DFT results

MnV2Te6 (C2/m)
functional: r²SCAN+rVV10
energy above the convex hull: 53 meV atom⁻¹
atomization energy per atom: 3.60 eV atom⁻¹
Fermi-level density of states: 0.46 per eV per atom
bare Sommerfeld coefficient: 9.81 mJ/(mol K²)
ρ: 6.51 g/cm^3
energy of formation including the spin-orbit interaction: -0.448 eV atom⁻¹

Sc5ZrN4 (C2/m)
functional: DFT (r2SCAN)
energy above the convex hull: 58 meV atom⁻¹
atomization energy per atom: 6.20 eV atom⁻¹
Fermi-level density of states: 0.31 per eV per atom
bare Sommerfeld coefficient: 7.4 mJ/(mol K²)
ρ: 4.37 g/cm^3

Ca2RhCu3 (R-3m)
functional: DFT (r2SCAN)
energy above the convex hull: 0.0 meV atom⁻¹
atomization energy per atom: 3.81 eV atom⁻¹
Fermi-level density of states: 0.32 per eV per atom
bare Sommerfeld coefficient: 4.44 mJ/(mol K²)
ρ: 6.15 g/cm^3

Cu5Cl7 (P-1)
functional: DFT (r2SCAN)
energy above the convex hull: 31 meV atom⁻¹
atomization energy per atom: 3.05 eV atom⁻¹
Fermi-level density of states: 0.40 per eV per atom
bare Sommerfeld coefficient: 11.3 mJ/(mol K²)
ρ: 3.79 g/cm^3

Sc6Pt5Al (P2/m)
functional: DFT (r2SCAN)
energy above the convex hull: 49 meV atom⁻¹
atomization energy per atom: 5.86 eV atom⁻¹
Fermi-level density of states: 0.59 per eV per atom
bare Sommerfeld coefficient: 16.7 mJ/(mol K²)
ρ: 9.76 g/cm^3
energy of formation including the spin-orbit interaction: -1.163 eV atom⁻¹

LaTi2Al20 (Fd-3m)
functional: DFT (r2SCAN)
energy above the convex hull: 0.0 meV atom⁻¹
atomization energy per atom: 3.95 eV atom⁻¹
Fermi-level density of states: 0.31 per eV per atom
bare Sommerfeld coefficient: 17.0 mJ/(mol K²)
ρ: 3.27 g/cm^3

CaLaRh2As2 (Imm2)
functional: DFT (r2SCAN)
energy above the convex hull: 24 meV atom⁻¹
atomization energy per atom: 4.90 eV atom⁻¹
Fermi-level density of states: 0.56 per eV per atom
bare Sommerfeld coefficient: 7.86 mJ/(mol K²)
ρ: 6.89 g/cm^3

AcAgPb (P63mc)
functional: DFT (r2SCAN)
energy above the convex hull: 0.0 meV atom⁻¹
atomization energy per atom: 3.66 eV atom⁻¹
Fermi-level density of states: 0.10 per eV per atom
bare Sommerfeld coefficient: 0.69 mJ/(mol K²)
ρ: 9.97 g/cm^3
energy of formation including the spin-orbit interaction: -0.606 eV atom⁻¹

Ni5Ga2Sb (I4/mmm)
functional: DFT (r2SCAN)
energy above the convex hull: 93 meV atom⁻¹
atomization energy per atom: 4.16 eV atom⁻¹
Fermi-level density of states: 0.46 per eV per atom
bare Sommerfeld coefficient: 8.72 mJ/(mol K²)
ρ: 9.37 g/cm^3
energy of formation including the spin-orbit interaction: -0.225 eV atom⁻¹

Cu2Au6Sn (C2/m)
functional: DFT (r2SCAN)
energy above the convex hull: 62 meV atom⁻¹
atomization energy per atom: 3.51 eV atom⁻¹
Fermi-level density of states: 0.29 per eV per atom
bare Sommerfeld coefficient: 6.12 mJ/(mol K²)
ρ: 15.51 g/cm^3
energy of formation including the spin-orbit interaction: -0.002 eV atom⁻¹

ScCoRuIn (F-43m)
functional: DFT (r2SCAN)
energy above the convex hull: 119 meV atom⁻¹
atomization energy per atom: 4.62 eV atom⁻¹
Fermi-level density of states: 0.77 per eV per atom
bare Sommerfeld coefficient: 7.24 mJ/(mol K²)
ρ: 8.29 g/cm^3

Ru3ZnAl4 (P4/mmm)
functional: DFT (r2SCAN)
energy above the convex hull: 54 meV atom⁻¹
atomization energy per atom: 4.97 eV atom⁻¹
Fermi-level density of states: 0.28 per eV per atom
bare Sommerfeld coefficient: 5.36 mJ/(mol K²)
ρ: 7.32 g/cm^3

MnAuZn2 (I-4m2)
functional: DFT (r2SCAN)
energy above the convex hull: 33 meV atom⁻¹
atomization energy per atom: 2.59 eV atom⁻¹
Fermi-level density of states: 0.36 per eV per atom
bare Sommerfeld coefficient: 3.36 mJ/(mol K²)
ρ: 10.55 g/cm^3
energy of formation including the spin-orbit interaction: -0.208 eV atom⁻¹

Hf8C4N (R-3m)
functional: DFT (r2SCAN)
energy above the convex hull: 10 meV atom⁻¹
atomization energy per atom: 7.65 eV atom⁻¹
Fermi-level density of states: 0.34 per eV per atom
bare Sommerfeld coefficient: 10.5 mJ/(mol K²)
ρ: 12.69 g/cm^3
energy of formation including the spin-orbit interaction: -1.022 eV atom⁻¹

K3NaU2S6 (C2/m)
functional: r²SCAN+rVV10
energy above the convex hull: 0.0 meV atom⁻¹
atomization energy per atom: 4.61 eV atom⁻¹
Fermi-level density of states: 0.16 per eV per atom
bare Sommerfeld coefficient: 4.4 mJ/(mol K²)
ρ: 4.28 g/cm^3
energy of formation including the spin-orbit interaction: -1.748 eV atom⁻¹

BaSr2SnN (P4/mmm)
functional: r²SCAN+rVV10
energy above the convex hull: 39 meV atom⁻¹
atomization energy per atom: 3.65 eV atom⁻¹
Fermi-level density of states: 0.70 per eV per atom
bare Sommerfeld coefficient: 8.30 mJ/(mol K²)
ρ: 4.97 g/cm^3
energy of formation including the spin-orbit interaction: -0.782 eV atom⁻¹